HSE gives Cu3FeNi3Pd (P4mm, no. 99) (remark: doubtful: the cell isn't fully relaxed) a density of states within about 0.2 eV of the Fermi level of 0.308 states/eV per atom, a spin polarisation near the Fermi level of -26.46 % and a largest spin moment on one atom of 3.579 μB.
WC gives AgCu3 (Pmmm) a density of states within about 0.2 eV of the Fermi level of 0.308 states/eV per atom.
MS-B86bl predicts that Pd2PtW (I4/mmm, no. 139) (+1.5% biaxial strain in the (001) plane) has a density of states within about 0.2 eV of the Fermi level of 0.615 states/eV per atom and a mean Fermi velocity of 4.414 10⁵ m/s.
DFT-LDA predicts that Hf2NPd (Cmcm, no. 63) has a density of states within about 0.2 eV of the Fermi level of 0.661 states/eV per atom.
HSE predicts that PdPt6Ti (P4/mmm, no. 123) (at 15 GPa) has a density of states within about 0.2 eV of the Fermi level of 0.632 states/eV per atom.
rev-vdW-DF2 gives CuLuSn2 (P4/nmm, no. 129) (remark: doubtful) a density of states within about 0.2 eV of the Fermi level of 0.375 states/eV per atom.
r²SCAN predicts that AlN2Ta4Zn (P-6m2, no. 187) has a density of states within about 0.2 eV of the Fermi level of 0.383 states/eV per atom.
r²SCAN predicts that InLa2NSc (P4/mmm, no. 123) has a density of states within about 0.2 eV of the Fermi level of 0.745 states/eV per atom, a shear modulus (Hill average) of 44.42 GPa, a Young's modulus (Hill average) of 111.9 GPa, an elastic constant C11 of 144.5 GPa, an elastic constant C12 of 17.99 GPa and an elastic constant C13 of 61.09 GPa.
HSE12s+SOC predicts that Al5NiRh4 (P4/m, no. 83) has a density of states within about 0.2 eV of the Fermi level of 0.246 states/eV per atom.
r2SCAN+SOC predicts that PtTe (R3m) has a density of states within about 0.2 eV of the Fermi level of 0.441 states/eV per atom.
rev-vdW-DF2 gives HfS6TaZr (R3, no. 146) a density of states within about 0.2 eV of the Fermi level of 0.389 states/eV per atom.
r²SCAN gives As3MoNb (C2/m, no. 12) (-0.8% biaxial strain in the (100) plane) a density of states within about 0.2 eV of the Fermi level of 0.442 states/eV per atom, an energy relative to the unstrained cell of 1.571 meV/atom and a mean in-plane stress, positive in tension of -1.745 GPa.
r²SCAN predicts that Co4Fe4NiRe (P4mm, no. 99) has a density of states within about 0.2 eV of the Fermi level of 0.564 states/eV per atom, a spin polarisation near the Fermi level of -39.04 % and a largest spin moment on one atom of 3.037 μB.
GGA-PBEsol gives Al2C2N3V3 (R3m, no. 160) (on the lattice of V3Cr2C2N3) a density of states within about 0.2 eV of the Fermi level of 0.374 states/eV per atom.
BLYP predicts that monoclinic BaBiO3 (C2/m, no. 12) (+3.6% shear strain between [010] and [100]) has a density of states within about 0.2 eV of the Fermi level of 0.149 states/eV per atom, an energy relative to the unstrained cell of 2.656 meV/atom and a shear stress of 1.183 GPa.
BEEF-vdW predicts that Te4V5 (I4/m, no. 87) (remark: doubtful) has a density of states within about 0.2 eV of the Fermi level of 0.722 states/eV per atom, a spin polarisation near the Fermi level of 39.84 % and a largest spin moment on one atom of 2.165 μB.
WC predicts that Mn2SiV (P4/mmm, no. 123) (+3% biaxial strain in the (001) plane, other dimensions held) has a density of states within about 0.2 eV of the Fermi level of 0.758 states/eV per atom, a mean Fermi velocity of 2.355 10⁵ m/s, a spin polarisation near the Fermi level of -72.37 %, a largest spin moment on one atom of 0.643 μB, a magnetocrystalline anisotropy (positive for an easy axis) of -0.009 meV/atom and a magnetocrystalline anisotropy per volume (positive for an easy axis) of -0.118 MJ/m³.
GGA-PBEsol predicts that CsRbNbCl4Br2 (I-4m2) (+1.5% uniaxial strain along [001]) has a density of states within about 0.2 eV of the Fermi level of 1.117 states/eV per atom, an energy relative to the unstrained cell of 0.235 meV/atom and a uniaxial stress, positive in tension of 0.201 GPa.
GGA-PBEsol predicts that BiNbTiV (I4/mmm, no. 139) (+1% biaxial strain in the (100) plane, other dimensions held) has a density of states within about 0.2 eV of the Fermi level of 0.759 states/eV per atom, an energy relative to the unstrained cell of 3.357 meV/atom and a mean in-plane stress, positive in tension of 2.960 GPa.
r2SCAN+SOC gives HfPt2 (Cmcm) (on the lattice of TaPt2) a density of states within about 0.2 eV of the Fermi level of 0.639 states/eV per atom.
GGA-PBEsol predicts that SSe5Ti2Zr (P3m1, no. 156) has a density of states within about 0.2 eV of the Fermi level of 0.255 states/eV per atom.
r2SCAN-L predicts that GeP2Pb (I-42d, no. 122) (on the lattice of CdGeP2) has a density of states within about 0.2 eV of the Fermi level of 0.240 states/eV per atom.
revTPSS gives Mo2W (Fmmm, no. 69) a density of states within about 0.2 eV of the Fermi level of 0.574 states/eV per atom and a mean Fermi velocity of 7.191 10⁵ m/s.
GGA-PBEsol predicts that Mg5Zn (R32, no. 155) has a density of states within about 0.2 eV of the Fermi level of 0.326 states/eV per atom, a Drude plasma energy (mean over directions) of 6.688 eV, a Drude plasma energy (in the basal plane) of 6.395 eV, a Drude plasma energy (along c) of 7.237 eV, a resistivity times mean free path, ρλ (mean over directions) of 11.75 10⁻¹⁶ Ω m² and a resistivity times mean free path, ρλ (in the basal plane) of 12.61 10⁻¹⁶ Ω m².